Simulation summary

Formula	Symmetry	System	Functional	Result
Ti3W	P21/m	-	Eliashberg theory (on r2SCAN's linear response, with PBEsol's spin-orbit correction)	intrinsic coherence length ξ0 (r²SCAN, SOC-corrected where applicable) 10 nm; λ⟨ω²⟩ (r2SCAN, with any SOC correction) 401 meV²; logarithmic average phonon frequency ω_log 15.9 meV
HfRhSi	P-62m, No. 189	spin-orbit: if heavy	Eliashberg theory (on r2SCAN's linear response, with PBEsol's spin-orbit correction)	intrinsic coherence length ξ0 (r²SCAN, SOC-corrected where applicable) 206 nm; relative spread of the superconducting gap over the Fermi surface (r2SCAN, with any SOC correction) 67 %; λ⟨ω²⟩ (r2SCAN, with any SOC correction) 224 meV²